Calculated properties

According to a dielectric-dependent hybrid + spin-orbit coupling, the KTaO3/PbTiO3 heterojunction (substrate: Ba0.5Pb0.5Sn0.5Ti0.5O3(001)) has a barrier height for holes going from KTaO3 to PbTiO3 of -1.157 eV, a calculated energy gap of KTaO3 of 3.682 eV and a calculated energy gap of PbTiO3 of 2.307 eV.